## cubic Mn₃FeNi₁₂ (Im3̄m, No. 229)
MACE-MPA-0 (machine-learned potential) results
conventional cell volume: 363.7 Å³
number of formula units Z: 2

## rock-salt SrTe (Fm3̄m, No. 225)
MACE-MPA-0 (machine-learned potential) results
conventional cell volume: 302.9 Å³
number of atoms in the cell: 8